Calculated properties

r²SCAN gives orthorhombic CsNbB2O6 [Pmn2_1, no. 31] a crystal density of 3.86 g/cm^3, a formation energy with respect to competing phases of -12 meV atom⁻¹ and a cohesive energy of 6.37 eV atom⁻¹.
r2SCAN+U gives monoclinic Li2UBr6 [C2/m, no. 12] a 1D u_rms(Li) at 0 K of 0.119 Å, a 1D u_rms(U) at 0 K of 0.037 Å and a 1D u_rms(Br) at 0 K of 0.057 Å.
r²SCAN predicts that Gd3Ag3GeSi2 [P-62m] has a Gd 5d partial density of states at the Fermi level per eV per Gd atom of 0.15, a Gd 4f partial density of states at the Fermi level per eV per Gd atom of 0.008, an Ag 4d partial density of states at the Fermi level per eV per Ag atom of 0.019, a Ge 4s partial density of states at the Fermi level per eV per Ge atom of 0.002, a Ge 4p partial density of states at the Fermi level per eV per Ge atom of 0.19 and a Si 3p partial density of states at the Fermi level per eV per Si atom of 0.054.
r²SCAN predicts that Nb4Cu [C2/m] has a density of states N(E) averaged over approximately E_F ± 0.2 eV of 0.959 states/eV per atom.
r²SCAN predicts that SrPdIn [C2/m] has a 4d orbital population per Pd atom (occupied states) of 9.5, a DOS-weighted average of E − E_F over occupied Pd 4d states of -2.90 eV, a 5s orbital population per In atom (occupied states) of 1.4, a DOS-weighted average of E − E_F over occupied In 5s states of -5.33 eV, a 5p orbital population per In atom (occupied states) of 2.5 and a DOS-weighted average of E − E_F over occupied In 5p states of -1.79 eV.
r2SCAN+rVV10 gives monoclinic CoPdSe4 [P2/m, no. 10] a CIELAB lightness of 80, a color coordinate a* of -1, a colour coordinate b* of 1 and a chroma in the CIE L*a*b* colour space of 1.
r2SCAN+rVV10 gives Fm-3m PbSe(100) on Pm-3m Ca3PN(100) a W_sep of 1.01 J/m² and a shortest interatomic distance across the interface of 2.18 Å.
r²SCAN gives tetragonal TiPd4Zn2Sn [P4/mmm, no. 123] a bulk modulus K of 154 GPa.
PET-OMat-S (machine-learned potential) gives orthorhombic SrCaPt2Zn [Imm2, no. 44] a bulk modulus K of 71 GPa.
r2SCAN+rVV10 predicts that orthorhombic RbLi2(NH2)3 [Cmcm, no. 63] has a m*_DOS (electrons) of 0.49 m_e, an effective density of states at the conduction band edge at 300 K of 8.5e+18 per cm³, an energy of the next conduction band above the lowest one of 1.54 eV, an effective hole mass of 2.0 m_e, a valence-band density-of-states effective mass of 4.0 m_e and an effective density of states for holes at T = 300 K of 2e+20 per cm³.
r2SCAN + SOC gives hole-type charge carriers in trigonal MgSnTeO6 [P321, no. 150] (remark: The holes are so heavy that they may hop rather than move in bands, which the calculation assumes) a thermopower at 900 K for a doping level of 1e+18 cm⁻³ of 875 uV/K, a thermopower at 900 K for a doping level of 1e+19 cm⁻³ of 677 uV/K, a thermopower at 900 K for a doping level of 1e+20 cm⁻³ of 478 uV/K and a thermopower at 900 K for a doping level of 1e+21 cm⁻³ of 279 uV/K.
r2SCAN0 predicts that KNO3 [R32] has a computed minimum direct energy gap of 6.549 eV.
r2SCAN shifted to the HSE06 gap predicts that afwillite (Ca3Si2O6(OH)2·2H2O) has an absorption threshold for vertical transitions at α = 1 μm⁻¹ of 7.29 eV, a computed offset of the absorption onset above the band gap of 0.73 eV, an absorption threshold for vertical transitions at α = 10 μm⁻¹ of 8.03 eV, a 589 nm absorption coefficient due to k-conserving transitions of 0.00 per μm and an ideal solar cell efficiency for a 0.5 μm thick absorber with direct absorption only of 0.0 %.
r2SCAN+rVV10 gives triclinic C10H9CdNO8 [P-1, no. 2] a 2p orbital population per N atom (occupied states) of 2.9, a VBM-referenced center of mass of the occupied N 2p partial DOS of -6.21 eV, a 1s orbital population per H atom (occupied states) of 0.6, a VBM-referenced center of mass of the occupied H 1s partial DOS of -5.84 eV, a 4d orbital population per Cd atom (occupied states) of 10 and a VBM-referenced center of mass of the occupied Cd 4d partial DOS of -5.79 eV.
r²SCAN gives trigonal LaSc2 [P-3m1, no. 164] an unscreened intraband plasma energy of 2.67 eV, a minimum Drude plasma frequency over polarization directions of 1.95 eV, an energy of the lowest plasmon mode of 11.63 eV, a plasmonic figure of merit −ε′/ε″ at 633 nm of 0.50, an absorptance averaged over the solar spectrum in the opaque limit of 34 % and a visible light transmittance of a 10 nm film of 23 %.
r²SCAN predicts that the (130) face of orthorhombic Ti2TcO6 [Pnnm, no. 58] has a VBM depth below vacuum of 6.03 eV.